Formula & Symmetry & Theory & Hole mass (at 9° from c) [m_e] & Hole mass (along b) [m_e] & Hole mass (at 9° from the normal to the bc plane) [m_e] \\
\hline
PaTlK2Se4 & P2/m & r²SCAN+rVV10 & 0.39 & 0.85 & 3.0 \\